ScInAuAl in Pmmm (on the lattice of ScInGaAl) was studied in DFT (PBEsol), where its frequency of the lowest Γ-point optical mode (negative values denote imaginary frequencies) equals 58.51 cm-1.

Fe4CoPtSi2 in P-4m2 was studied in r2SCAN meta-GGA, where its bare Drude plasma energy equals 5.22 eV, its smallest principal value of unscreened ħω_p equals 5.14 eV, its energy of the lowest-lying plasmon equals 20.60 eV, its Q_LSP (−ε′/ε″) at 633 nm equals 0.21, its opaque-surface solar absorptance α_sol equals 43 % and its VLT (10 nm film) equals 24 %.

Within r²SCAN+rVV10, In2LaSr2Sb4 in C2/m, #12 is found to have an ε2^inter(0.5 eV) of 9.5, an ε2^inter(0.75 eV) of 15, an ε2^inter(1 eV) of 13, an ε2^inter(1.25 eV) of 13, an ε2^inter(1.5 eV) of 11 and an ε2^inter(2 eV) of 13.

CrP in Pnma, #62 was studied in r2SCAN meta-GGA, where its magnetic moment per atom equals 0.00 μB per atom.

Within r2SCAN meta-GGA, AgCoBa2N in P4/mmm, #123 is found to have a logarithmic volume derivative of the magnetic moment of 1.11 and a bulk modulus of 52.8 GPa.

rhombohedral PtTe(0001) on top of trigonal Mg4Nb2O9(0001) was studied in r²SCAN+rVV10 (remark: this method failed a lab check: work of separation), where its work per unit area to separate the interface into two free surfaces equals 0.449 J/m^2.

TlRb3O2 in Pmmn, #59 was studied in r²SCAN+rVV10, where its effective electron mass in the a direction equals 0.33 m₀ and its electron m* (∥ c) equals 3.0 m₀.

Within MACE-MPA-0 (machine-learned potential), a neutral Mg vacancy (site 1 of 2) in Zn2CdMg3O6 in C222, #21 (48-atom cell, from the pure elements) is found to have a defect formation enthalpy ΔHf of 6.29 eV.

Ni2Y2O5 in P2_1/m, #11 was studied in PET-OMat, harmonic, on a structure that the potential relaxed and DFT didn't, where its minimum optical mode frequency at Γ from a machine-learning force field (MLFF, imaginary modes negative) equals 106 cm-1, its highest zone-centre mode wavenumber from an ML force field neglecting LO/TO splitting equals 559 cm-1, its lowest vibrational wavenumber among modes that double the unit cell (machine-learned force field, negative when imaginary) equals 64 cm-1, its largest imaginary phonon frequency from a machine-learning potential (given as negative, 0 if none) equals 0 cm-1, its highest phonon frequency from a machine-learned interatomic potential equals 609 cm-1 and its MLIP-predicted mean phonon wavenumber equals 307 cm-1.

CdRuMg2 in Imm2, #44 was studied in DFT (PBEsol), where its ΔHf equals 0.04 eV/atom.

Within r²SCAN + spin-orbit coupling, conduction electrons in TbTlTe2 in R-3m, #166 (remark: The undoped crystal's own electrons and holes change the coefficient by 10 μV/K or more up to 10¹⁸ per cm³ at 600 K and up to 10¹⁹ at 900 K, and the second set's often at heavier doping and lower temperature too. Those values hang on the gap, and on giving electrons and holes the same relaxation time. r2SCAN usually makes a gap too narrow. In the DFT code and without spin-orbit coupling, HSE06 gives these bands a gap of 0.94 eV) is found to have a thermoelectric power (TEP) at room temperature with doping of 1e+18 per cubic centimetre of -619 μV/K, a thermoelectric power (TEP) at room temperature with doping of 1e+19 per cubic centimetre of -421 μV/K, a thermoelectric power (TEP) at room temperature with doping of 1e+20 per cubic centimetre of -226 μV/K and a thermoelectric power (TEP) at room temperature with doping of 1e+21 per cubic centimetre of -60 μV/K.

Within r2SCAN meta-GGA, Ag6Sn in R-3m is found to have a colour parameter L* of 84, a CIELAB a* (+ red, − green) of 4, a b* of 3 and a C* value in CIELAB color space of 5.

Ir2Ca in P6_3/mmc, #194 was studied in r2SCAN meta-GGA, where its absorption cross section per unit volume of a small sphere in water from 400 to 700 nm equals 13 μm²/μm³ and its absorption cross section per unit volume of a small sphere in water from 700 to 1350 nm equals 3.6 μm²/μm³.

Within PET-MAD-S 1.6 (machine-learned potential), Hf4RhAg in P4/mmm is found to have a frequency of the lowest Γ-point optical mode (negative values denote imaginary frequencies) of 59.00 cm-1.

Zr6GeTe2 in P-62m, #189 was studied in r2SCAN meta-GGA, where its colour parameter L* equals 82, its CIELAB a* (+ red, − green) equals 0.00, its b* equals 16 and its C* value in CIELAB color space equals 16.

Within SCAN+rVV10, Sr4PBiSe in I4mm, #107 is found to have a harmonic mean of the directional hole effective masses of 0.489 m₀.